Crystal	Symmetry	Case	Method	Remark	Result
anti-ThCr2Si2-type Gd2BiO2	-	+1% uniaxial strain along [001]	PBEsol	-	mean density of states in a window of roughly ±0.2 eV centred on EF 0.140 states/eV per atom; degree of spin polarisation around EF -11.84 %; maximum local spin moment 6.830 μ_B; energy relative to the unstrained structure 0.579 meV per atom; σ (uniaxial, tension positive) 0.916 GPa
tetragonal Ta2TiMo5	No. 139	-	PBEsol	-	mean density of states in a window of roughly ±0.2 eV centred on EF 0.664 states/eV per atom; GH 85.46 GPa; aggregate Young's modulus Y (VRH) 229.3 GPa; c11 347.4 GPa; c12 212.4 GPa; c13 161.7 GPa
(001) orthorhombic YCoAl2 surface	No. 63	7.0 Å film	r2SCAN+rVV10+SOC	-	mean density of states in a window of roughly ±0.2 eV centred on EF 0.516 states/eV per atom
WIr	Cmmm	-	r2SCAN+rVV10	-	mean density of states in a window of roughly ±0.2 eV centred on EF 0.695 states/eV per atom; mean carrier speed at the Fermi energy 4.177 10⁵ m/s
Pt3Ag2	P-3m1	-	WC	-	mean density of states in a window of roughly ±0.2 eV centred on EF 0.866 states/eV per atom
In2AlSb3	I4/mmm	+3% uniaxial strain along [110]	OFR2	-	mean density of states in a window of roughly ±0.2 eV centred on EF 0.609 states/eV per atom
trigonal RhNi2Al3	No. 164	-	HSE06	-	mean density of states in a window of roughly ±0.2 eV centred on EF 0.417 states/eV per atom
rhombohedral Nb5W2	No. 166	on the lattice of V5W2	r2SCAN+D3(BJ)-ATM+SOC	-	mean density of states in a window of roughly ±0.2 eV centred on EF 0.657 states/eV per atom
trigonal TaWMo2N4	No. 164	at 12 GPa	vdW-DF2	-	mean density of states in a window of roughly ±0.2 eV centred on EF 0.328 states/eV per atom
(100) tetragonal TaPd surface	No. 129	4.9 Å film	HSE06	-	mean density of states in a window of roughly ±0.2 eV centred on EF 0.617 states/eV per atom
orthorhombic Mg2AlSi2	No. 71	-1.6% uniaxial strain along [010]	N12-SX	-	mean density of states in a window of roughly ±0.2 eV centred on EF 0.279 states/eV per atom
(100) tetragonal BaZnAl3 surface	No. 119	13.4 Å film	MS0	doubtful: the k-mesh, or the interpolation on it, may be too coarse	mean density of states in a window of roughly ±0.2 eV centred on EF 0.446 states/eV per atom
Ta4WV	P4/mmm	-	HSEsol	-	mean density of states in a window of roughly ±0.2 eV centred on EF 0.913 states/eV per atom
hexagonal Ti3ZnGa3Ge2	No. 189	-	rSCAN	-	mean density of states in a window of roughly ±0.2 eV centred on EF 0.546 states/eV per atom
orthorhombic Co6CuAg	No. 25	at 10 GPa	LDA	-	mean density of states in a window of roughly ±0.2 eV centred on EF 1.118 states/eV per atom; degree of spin polarisation around EF -70.98 %; maximum local spin moment 1.641 μ_B
hexagonal CaAuAs	No. 187	+4.5% uniaxial strain along [1-100], other dimensions held	r2SCAN+D3(BJ)-ATM+SOC	-	mean density of states in a window of roughly ±0.2 eV centred on EF 0.223 states/eV per atom; mean carrier speed at the Fermi energy 3.975 10⁵ m/s; energy relative to the unstrained structure 19.81 meV per atom; σ (uniaxial, tension positive) 5.971 GPa
orthorhombic Ta5Sn	No. 65	-	OFR2	-	mean density of states in a window of roughly ±0.2 eV centred on EF 0.688 states/eV per atom
monoclinic Mo5Co	No. 12	-	PBEsol	-	mean density of states in a window of roughly ±0.2 eV centred on EF 0.917 states/eV per atom
tetragonal Ti3In2Al	No. 123	-	rev-vdW-DF2	-	mean density of states in a window of roughly ±0.2 eV centred on EF 0.953 states/eV per atom
Y4SeO2	R-3m	-	r2SCAN+SOC	-	mean density of states in a window of roughly ±0.2 eV centred on EF 0.432 states/eV per atom
ZrPd2In	P63/mmc	-	r2SCAN	-	mean density of states in a window of roughly ±0.2 eV centred on EF 0.591 states/eV per atom
monoclinic V3SnGe5	No. 5	-	r2SCAN+D3(BJ)-ATM	-	mean density of states in a window of roughly ±0.2 eV centred on EF 0.594 states/eV per atom
hexagonal HfAuZn4	No. 191	-	LDA	-	mean density of states in a window of roughly ±0.2 eV centred on EF 0.351 states/eV per atom
(10-10) rhombohedral BaPdGe2 surface	No. 166	12.4 Å film	PBEsol	-	mean density of states in a window of roughly ±0.2 eV centred on EF 0.358 states/eV per atom
cubic RuNiMgGa	No. 216	on the lattice of RuNiZnGa	PBEsol	-	mean density of states in a window of roughly ±0.2 eV centred on EF 0.381 states/eV per atom; mean carrier speed at the Fermi energy 5.709 10⁵ m/s; maximum local spin moment 0.000 μ_B; direction-averaged Drude plasma frequency 5.347 eV; orientation-averaged ρλ product 10.80 10⁻¹⁶ Ω m²
tetragonal WRu8	No. 139	-	HSE06	-	mean density of states in a window of roughly ±0.2 eV centred on EF 0.829 states/eV per atom; GH 182.1 GPa; aggregate Young's modulus Y (VRH) 466.3 GPa; c11 642.4 GPa; c12 145.2 GPa; c13 271.9 GPa
α-TiAu	-	+0.8% uniaxial strain along [001]	r2SCAN+SOC	-	mean density of states in a window of roughly ±0.2 eV centred on EF 0.505 states/eV per atom; mean carrier speed at the Fermi energy 4.355 10⁵ m/s; energy relative to the unstrained structure 0.403 meV per atom; σ (uniaxial, tension positive) 0.976 GPa
CoNi2	Immm	-	PBEsol	-	mean density of states in a window of roughly ±0.2 eV centred on EF 0.909 states/eV per atom; mean carrier speed at the Fermi energy 3.204 10⁵ m/s; degree of spin polarisation around EF -65.71 %; GH 122.1 GPa; aggregate Young's modulus Y (VRH) 312.5 GPa; maximum local spin moment 1.754 μ_B
tetragonal PtZn8	No. 139	+2% biaxial strain in the (001) plane	r2SCAN	-	mean density of states in a window of roughly ±0.2 eV centred on EF 0.243 states/eV per atom; mean in-plane stress σ∥ (positive = tensile) 2.174 GPa
trigonal NiCu2	No. 164	-	r2SCAN	-	mean density of states in a window of roughly ±0.2 eV centred on EF 0.567 states/eV per atom; mean carrier speed at the Fermi energy 5.004 10⁵ m/s
trigonal Pd2Fe7	No. 162	on the lattice of Co2Fe7	TM	-	mean density of states in a window of roughly ±0.2 eV centred on EF 1.075 states/eV per atom; degree of spin polarisation around EF 11.01 %; maximum local spin moment 1.946 μ_B
Sc2Ag2C	R-3m	(11-20) surface, 9.7 Å film	PBEsol	-	mean density of states in a window of roughly ±0.2 eV centred on EF 0.521 states/eV per atom